DFT results

At the AMSET without the carriers' screening of phonons (r2SCAN's bands fitted to HSE06's, with spin-orbit coupling) level, AlSiS (space group R-3m) shows a thermoelectric power from AMSET for 10¹⁹ holes/cm³ at 900 K of 434 uV/K, a 1/τ<sub>POP</sub> (holes, pure crystal, 900 K) of 102.8 per ps, a relative contribution of polar optical phonons to hole scattering in the pure crystal at 900 K of 72 % and an AMSET electrical conductivity at 900 K for a hole concentration of 10¹⁹ cm⁻³ of 32 S/cm.